According to r2SCAN meta-GGA, tetragonal CuGaMg2Se4 (space group #121) has a K0 of 58 GPa.

At the r2SCAN+rVV10 level, Mg2Ga2Se5 (space group P-3m1) shows a K0 of 40 GPa.

At the DFT (PBEsol) level, tetragonal AsCsZn (space group #129) shows a K0 of 18 GPa.

At the MACE-MPA-0 (machine-learned potential) level, BaIrPtS6 (space group P312) shows a K0 of 46 GPa.

At the r2SCAN meta-GGA level, tetragonal AuSn3Sr (space group #107) shows a K0 of 57 GPa.

According to r2SCAN meta-GGA, Ta2NbB4 (space group Immm) has a K0 of 301 GPa.

At the r2SCAN meta-GGA level, YAu2 (space group I4/mmm) shows a K0 of 108 GPa.

At the r2SCAN meta-GGA level, tetragonal Pd2W (space group #139) shows a K0 of 227 GPa.